According to DFT (LDA), InAl4P5 [I-4] has a volume of the unit cell (20 atoms) of 416.8 Å³ and a volume per atom of 20.84 Å³.
At the r²SCAN+rVV10 level, gray As [R-3m] shows a volume of the unit cell (hexagonal axes) of 131.6 Å³ and a number of atoms in the cell of 6.
According to r²SCAN+rVV10, CaAc2TlN [P4/mmm] has a cell volume of 140.9 Å³ and a number of atoms in the cell of 5.
According to r²SCAN+U, CsVOF3 [Pbam] has a unit cell volume of 413.0 Å³ and a number of formula units Z of 4.
According to r²SCAN+rVV10, Mg3SeS2 [Cc] has a cell volume V (24 atoms) of 566.9 Å³.
According to DFT-r2SCAN, Y5Rh2Ag [I4/mcm] has a unit cell volume (Z = 4) of 795.2 Å³ and a volume per atom of 24.85 Å³.
According to DFT-PBE, Ti5Nb [Pmm2] has a unit cell volume of 104.7 Å³ and a number of atoms in the cell of 6.
According to PET-OMAD-S (machine-learned potential), Cd4ZnTe5 [R3m] has a unit-cell volume (hexagonal axes) of 989.5 Å³ and a number of formula units Z of 3.
At the vdW-DF3-opt2 level, Pb3Si5 [I-42m] shows a unit-cell volume of 438.3 Å³ and a number of formula units Z of 2.
According to DFT-r2SCAN, In3GaAl2P4As2 [Cm] has a cell volume V of 569.7 Å³ and a number of atoms in the cell of 24.
According to r²SCAN+SOC, HfNb2Mo [Immm] has a unit-cell volume of 145.8 Å³ and a number of atoms in the cell of 8.
According to DFT-r2SCAN, Y10Mg11In12O44 [P1] has a unit cell volume (77 atoms) of 1033 Å³ and a volume per atom of 13.42 Å³.
According to DFT-r2SCAN, Ag3Ru4Te8SeCl [Pmn21] has a unit cell volume of 782.3 Å³, a number of formula units Z of 2 and a volume per atom of 23.01 Å³.
At the r²SCAN+U level, CuMo2O6 [P-1] shows a unit cell volume (Z = 2) of 257.0 Å³ and a volume per atom of 14.28 Å³.
According to DFT-PBEsol, Mg2Zn2Se3Te [Cm] has a unit cell volume of 351.1 Å³ and a number of formula units Z of 2.
At the DFT-r2SCAN level, AgGaGeS4 [P1] shows a volume of the unit cell (Z = 3) of 483.0 Å³.